{"formula": "tetragonal BaIn₂Te₄", "sg": "I422, tetragonal", "case": "element: Ba", "xc": "harmonic phonons (PBEsol, with r2SCAN's Born charges)", "edge ratio ν_high/ν_low of the lowest-frequency vibrational band gap calculated with PBEsol (1 if no gap opens)": 1.08, "PBEsol zero-point energy [meV per atom]": 17.4, "harmonic lattice entropy at 298 K from PBEsol phonons [J/(mol K)]": 344.4, "harmonic lattice specific heat at 298 K computed with the PBEsol functional [J/(mol K)]": 170.8, "mean vibration frequency ⟨ω⟩ of barium atoms with the PBEsol functional [1/cm]": 72}
{"formula": "TiAl3-type HfGa₃", "case": "element: Ga", "xc": "PBEsol, harmonic", "edge ratio ν_high/ν_low of the lowest-frequency vibrational band gap calculated with PBEsol (1 if no gap opens)": 1, "PBEsol zero-point energy [meV per atom]": 26.4, "harmonic lattice entropy at 298 K from PBEsol phonons [J/(mol K)]": 146.8, "harmonic lattice specific heat at 298 K computed with the PBEsol functional [J/(mol K)]": 95.6, "mean vibration frequency ⟨ω⟩ of gallium atoms with the PBEsol functional [1/cm]": 147, "PBEsol rms displacement of Ga along one axis at 298 K [Å]": 0.091}